crystal	method	remark	result
Pnma SrRuO3(010) on Cm InGa3N4(010) [wurtzite (11-20)]	r²SCAN+rVV10	this method failed a lab check: work of separation	work of separation 3.06 J/m²
cubic ZrMo2(110) deposited on hexagonal MgB2(0001), coincidence cell 3	r²SCAN+rVV10	-	work of separation 5.59 J/m²; minimum distance across the interface d_min 2.12 Å; contact potential difference Φ(ZrMo2) − Φ(MgB2) -1.83 eV
Os(0001) on ZnF2(110) (rutile structure)	r²SCAN+rVV10	this method failed a lab check: a work of adhesion's change between two substrates	work of separation 0.85 J/m²; adhesion work (no more than twice the surface energy of the metal) 0.85 J/m²; Young's contact angle 140 °
film of Pb(111) on Ta-terminated tungsten carbide-structured TaN(0001)	r²SCAN+rVV10	-	work of separation 2.70 J/m²; adhesion work (no more than twice the surface energy of the metal) 0.93 J/m²; Young's contact angle 0 °; interfacial distance 2.51 Å
hexagonal WC(10-10) deposited on rock-salt PaAs(100)	r²SCAN+rVV10	-	work of separation 3.26 J/m²; minimum distance across the interface d_min 2.54 Å; contact potential difference Φ(WC) − Φ(PaAs) 2.14 eV
Fm-3m Au(100) on Fm-3m MgO(100)	r²SCAN+rVV10	this method failed a lab check: work of separation	work of separation 0.984 J/m²
fcc Pd(111) deposited on tetragonal Mn2Au(110)	r²SCAN+rVV10	-	work of separation 4.27 J/m²; minimum distance across the interface d_min 2.62 Å; contact potential difference Φ(Pd) − Φ(Mn2Au) 0.626 eV
hexagonal Cr2AlC(0001) deposited on trigonal Nd2O2S(0001)	r²SCAN+rVV10	this method failed a lab check: work of separation	work of separation 2.15 J/m²
γ′-Cu3Al(001) deposited on cubic TiC(100)	r²SCAN+rVV10	-	work of separation 2.21 J/m²; minimum distance across the interface d_min 1.95 Å; contact potential difference Φ(Cu3Al) − Φ(TiC) 0.253 eV
tetragonal MgSiAs2(110) deposited on tetragonal CuGaSe2(110)	r²SCAN+rVV10	-	work of separation 0.65 J/m²; closest atomic contact across the interface 2.24 Å; interface dipole -0.22 eV
rhombohedral Al2O3(01-12) deposited on monoclinic Zn3Mo2O9(101)	r²SCAN+rVV10	-	work of separation 1.15 J/m²; minimum distance across the interface d_min 1.83 Å; interface dipole -0.04 eV
I4/mmm Pt2Si(112) on P-4m2 Ga2AsP(100) [zincblende (110)]	r²SCAN+rVV10	this method failed a lab check: work of separation	work of separation 1.96 J/m²